Simulation summary

Within DFT (r2SCAN), Mg₂MnS₈Ti₃ (space group #166) is found to have an electronic density of states at the Fermi level N(E_F) of 0.33 per eV per atom.

Within DFT (r2SCAN), Au₈Fe (space group #139) is found to have an electronic density of states at the Fermi level N(E_F) of 0.40 per eV per atom.